Calculated properties

compound; symmetry; theory; result
PtRhFeTi; I-4m2, tetragonal; r²SCAN; "nearest neighbours (Fe–Rh) 2.69 Å; nearest neighbours (Ti–Pt) 2.69 Å; nearest neighbours (Ti–Rh) 2.69 Å"
NiYbC2; Amm2, orthorhombic; r²SCAN; "nearest neighbours (C–C) 1.35 Å; nearest neighbours (Ni–C) 1.94 Å; nearest neighbours (Yb–C) 2.64 Å"
Ni4LaGe2; I4/mcm, tetragonal; r²SCAN; "nearest neighbours (Ni–Ni) 2.38 Å; nearest neighbours (Ni–Ge) 2.45 Å; nearest neighbours (La–Ni) 2.95 Å"
K6Br2Cl3F; C2/m, monoclinic; r2SCAN+rVV10; "nearest neighbours (K–F) 2.85 Å; nearest neighbours (K–Cl) 3.04 Å; nearest neighbours (K–Br) 3.15 Å"
RuIn3Na4O8; R-3m, rhombohedral; r²SCAN; "nearest neighbours (Ru–O) 2.12 Å; nearest neighbours (In–O) 2.19 Å; nearest neighbours (Na–O) 2.40 Å"
PtPd5Mg2; Pbam, orthorhombic; r²SCAN; "nearest neighbours (Pd–Pt) 2.76 Å; nearest neighbours (Mg–Pd) 2.77 Å"
PtNd; Cmcm, orthorhombic; r²SCAN; "nearest neighbours (Pt–Pt) 2.96 Å; nearest neighbours (Nd–Pt) 2.99 Å"
Ga2Mg6La; P4/mmm, tetragonal; r²SCAN; "nearest neighbours (Ga–Ga) 2.47 Å; nearest neighbours (Mg–Ga) 2.77 Å; nearest neighbours (Mg–Mg) 3.14 Å; nearest neighbours (La–Ga) 3.38 Å"
NiCu3Zn2; C2/m; r²SCAN; "nearest neighbours (Cu–Zn) 2.51 Å; nearest neighbours (Cu–Cu) 2.52 Å; nearest neighbours (Ni–Zn) 2.52 Å"
SnBa2Ge2; Cmmm, orthorhombic; r²SCAN; "nearest neighbours (Ge–Ge) 2.54 Å; nearest neighbours (Sn–Ge) 3.08 Å; nearest neighbours (Ba–Ge) 3.45 Å"
MgIO3Cl; Cmce, orthorhombic; r2SCAN+rVV10; "nearest neighbours (I–O) 1.83 Å; nearest neighbours (Mg–O) 2.07 Å; nearest neighbours (Mg–Cl) 2.49 Å"
GaFe2LaCa2O8; Pm, monoclinic; r2SCAN+U; "nearest neighbours (Fe–O) 1.85 Å; nearest neighbours (Ga–O) 1.93 Å; nearest neighbours (Ca–O) 2.30 Å; nearest neighbours (La–O) 2.42 Å"
InScMnTe3; P21/m, monoclinic; r2SCAN+rVV10; "nearest neighbours (Mn–Te) 2.68 Å; nearest neighbours (Sc–Te) 2.88 Å; nearest neighbours (In–Te) 3.28 Å"
MgBi2; P4/nmm; r2SCAN+rVV10; nearest neighbours (Mg–Bi) 2.86 Å
Au6MgLi5; P2/m, monoclinic; r²SCAN; "nearest neighbours (Li–Au) 2.66 Å; nearest neighbours (Mg–Au) 2.75 Å"
defect stannite zinc thiogallate; -; r²SCAN; "nearest neighbours (Ga–S) 2.29 Å; nearest neighbours (Zn–S) 2.33 Å"
UKRb2Se4; P2/m, monoclinic; r2SCAN+rVV10; "nearest neighbours (U–Se) 2.67 Å; nearest neighbours (K–Se) 3.20 Å; nearest neighbours (Rb–Se) 3.32 Å"
PuNa2Cs2S4; C2/m, monoclinic; r2SCAN+rVV10; "nearest neighbours (Na–S) 2.63 Å; nearest neighbours (Pu–S) 2.72 Å; nearest neighbours (Cs–S) 3.46 Å"
Zr4BiN2S; P-6m2, hexagonal; r²SCAN; "nearest neighbours (Zr–N) 2.30 Å; nearest neighbours (Zr–S) 2.69 Å; nearest neighbours (Bi–Zr) 3.05 Å"
Au2Ge2Bi; I4/mmm; r²SCAN; "nearest neighbours (Au–Ge) 2.69 Å; nearest neighbours (Au–Bi) 3.25 Å"
Ni2TiB4; Immm, orthorhombic; r²SCAN; "nearest neighbours (B–B) 1.75 Å; nearest neighbours (Ni–B) 2.06 Å; nearest neighbours (Ti–B) 2.32 Å"
K4U3HfS8; R-3m; r2SCAN+rVV10; "nearest neighbours (Hf–S) 2.62 Å; nearest neighbours (U–S) 2.80 Å; nearest neighbours (K–S) 3.10 Å"
WY3C3; Cmcm, orthorhombic; r²SCAN; "nearest neighbours (W–C) 1.95 Å; nearest neighbours (Y–C) 2.49 Å"
Zn3Pd4Si; I4/mmm, tetragonal; r²SCAN; "nearest neighbours (Pd–Si) 2.58 Å; nearest neighbours (Pd–Zn) 2.58 Å"